{"compound": "SbOF", "space_group": "Pbca", "method": "r²SCAN+rVV10", "cell volume [Å³]": 773.3, "number of formula units Z": 16}
{"compound": "In2Al3AsBi4", "space_group": "R3m", "method": "DFT (PBEsol)", "conventional cell volume (hexagonal axes, 30 atoms) [Å³]": 968.7}
{"compound": "BaThBr6", "space_group": "R-3", "method": "r²SCAN+rVV10", "unit cell volume (hexagonal axes, Z = 3) [Å³]": 923.5, "volume per atom [Å³]": 38.48}
{"compound": "SrZn2GaSi", "space_group": "I4mm", "method": "DFT (r2SCAN)", "unit cell volume (10 atoms) [Å³]": 194.4}
{"compound": "Cs2UBr2Cl4", "space_group": "I4/mmm", "method": "r²SCAN+U", "conventional cell volume [Å³]": 652.1, "number of atoms in the cell": 18, "volume per atom [Å³]": 36.23}
{"compound": "Mg2In7", "space_group": "P-31m", "method": "PET-OMat-S (machine-learned potential)", "volume of the conventional unit cell (Z = 1) [Å³]": 234.2, "volume per atom [Å³]": 26.02}
{"compound": "Ti6Pd5Sb", "space_group": "Cmmm", "method": "DFT (r2SCAN)", "conventional cell volume (24 atoms) [Å³]": 385.7, "volume per atom [Å³]": 16.07}
{"compound": "Mn2O3", "space_group": "C2/c", "method": "r²SCAN+U", "unit-cell volume [Å³]": 206.0, "number of formula units Z": 4, "volume per atom [Å³]": 10.30}
{"compound": "La2PI2", "space_group": "P-3m1", "method": "r²SCAN+D4", "cell volume (Z = 1) [Å³]": 179.1}
{"compound": "ZnAl4As4S", "space_group": "R3m", "method": "SevenNet-0 (machine-learned potential)", "cell volume V (hexagonal axes) [Å³]": 687.3, "number of formula units Z": 3}
{"compound": "PbSiGe2", "space_group": "R3m", "method": "DFT (PBE)", "cell volume V (hexagonal axes) [Å³]": 327.9, "number of formula units Z": 3}
{"compound": "GaBS3", "space_group": "R-3c", "method": "DFT (r2SCAN)", "unit cell volume (hexagonal axes) [Å³]": 512.4, "number of atoms in the cell": 30}
{"compound": "Ti3SnC", "space_group": "Pm-3m", "method": "vdW-DF-cx", "unit cell volume (Z = 1) [Å³]": 75.12}
{"compound": "Cd2TiSnO6", "space_group": "R3", "method": "PET-OMAD-S (machine-learned potential)", "cell volume (hexagonal axes, Z = 3) [Å³]": 371.9, "volume per atom [Å³]": 12.40}
{"compound": "Ti4ZnCoN2", "space_group": "Amm2", "method": "DFT (PBEsol)", "cell volume V (Z = 2) [Å³]": 187.6, "volume per atom [Å³]": 11.73}
{"compound": "Zr2NbIn", "space_group": "P4/mmm", "method": "r²SCAN+rVV10", "volume of the conventional unit cell [Å³]": 84.40, "number of atoms in the cell": 4}
{"compound": "Cd3SeTe2", "space_group": "I-4m2", "method": "bond-order (force field)", "unit cell volume [Å³]": 380.7, "number of atoms in the cell": 12}
{"compound": "Mo3Al2C", "space_group": "P4132", "method": "DFT (r2SCAN)", "cell volume [Å³]": 321.6, "number of formula units Z": 4, "volume per atom [Å³]": 13.40}
{"compound": "Ta4SiP", "space_group": "P4/mcc", "method": "DFT (r2SCAN)", "volume of the conventional unit cell (Z = 2) [Å³]": 188.5}
{"compound": "Zr2MoN3", "space_group": "P-3m1", "method": "SevenNet-0 (machine-learned potential)", "unit-cell volume (Z = 1) [Å³]": 69.21}
{"compound": "Fe5CoGa2", "space_group": "P4/mmm", "method": "DFT (r2SCAN)", "unit cell volume (Z = 1) [Å³]": 96.40}
{"compound": "Ba3GeO5", "space_group": "I4/mcm", "method": "DFT (r2SCAN)", "unit cell volume [Å³]": 623.2, "number of formula units Z": 4}
{"compound": "Pb2RuO4", "space_group": "P42/mbc", "method": "DFT (r2SCAN)", "cell volume (Z = 4) [Å³]": 463.7, "volume per atom [Å³]": 16.56}
{"compound": "La3AlO", "space_group": "Pm-3m", "method": "DFT (PBEsol)", "unit-cell volume [Å³]": 122.5, "number of atoms in the cell": 5}
{"compound": "Nb2Pd3Pt3", "space_group": "Pmmm", "method": "DFT (r2SCAN)", "unit-cell volume (Z = 1) [Å³]": 123.6}
{"compound": "graphite (C)", "space_group": "P63/mmc", "method": "BLYP", "remark": "it relaxed far from the starting structure", "unit cell volume [Å³]": 78.04, "number of atoms in the cell": 4}
{"compound": "Sr3Ga2SnGe3O14", "space_group": "P321", "method": "DFT (r2SCAN)", "cell volume V (Z = 1) [Å³]": 311.9, "volume per atom [Å³]": 13.56}
{"compound": "TiAg3Au6", "space_group": "P21/m", "method": "DFT (r2SCAN)", "unit-cell volume [Å³]": 346.6, "number of formula units Z": 2}
{"compound": "LaPdZnGe2", "space_group": "I-4m2", "method": "optB88-vdW", "volume of the conventional unit cell [Å³]": 201.7, "number of formula units Z": 2}
{"compound": "ScCdAu4", "space_group": "F-43m", "method": "MACE-MPA-0 (machine-learned potential)", "unit cell volume [Å³]": 473.4, "number of atoms in the cell": 24}
{"compound": "Mg2LiAlSe4", "space_group": "I-42m", "method": "MACE-MPA-0+D3(BJ) (machine-learned potential)", "unit cell volume [Å³]": 388.6, "number of atoms in the cell": 16}
{"compound": "ZrMoN2", "space_group": "P-6m2", "method": "MACE-MPA-0 (machine-learned potential)", "remark": "doubtful: it relaxed to a cell whose proportions differ from the given one's by over 8%", "volume of the conventional unit cell (Z = 1) [Å³]": 44.69}